crystal	symmetry	method	result
InAs (110) (F-43m)/AlAs (100) (F-43m)	-	r²SCAN+rVV10	W_sep 1.07 J m-2; shortest interatomic distance across the interface 2.42 angstrom; dipole potential step across the interface -0.93 eV
LaAgZnGe2	I-4m2	r²SCAN	calculated density 7.44 g/cm³